r2SCAN run on SnMnAg2S4 (space group I-4, no. 82) finished: isochoric heat capacity (50 K) = 72.0 J/(mol K), isochoric heat capacity (100 K) = 121.6 J/(mol K), isochoric heat capacity (200 K) = 169.6 J/(mol K), isochoric heat capacity (298 K) = 184.8 J/(mol K), isochoric heat capacity (600 K) = 195.2 J/(mol K), isochoric heat capacity (1000 K) = 198.4 J/(mol K)
PBEsol+DMFT run on Cr8V (space group I4/mmm, no. 139) finished: electronic heat capacity coefficient γ = 15.012 mJ/(mol K²)
r2SCAN run on Pd9Ga2Sn (space group P4/mmm) finished: energy above hull = 47 meV/atom, cohesive energy = 4.28 eV/atom, states at Fermi level = 0.77 per eV per atom, unenhanced Sommerfeld coefficient = 21.8 mJ/(mol K²), density = 11.13 g/cm³, formation energy with spin-orbit coupling = -0.455 eV/atom
r2SCAN run on RbBiS4C4N4 (space group P21212, no. 18) finished: vibrational entropy (50 K) = 69 J/(mol K), vibrational entropy (100 K) = 162 J/(mol K), vibrational entropy (200 K) = 297 J/(mol K), vibrational entropy (298 K) = 395 J/(mol K), vibrational entropy (600 K) = 592 J/(mol K), vibrational entropy (1000 K) = 753 J/(mol K)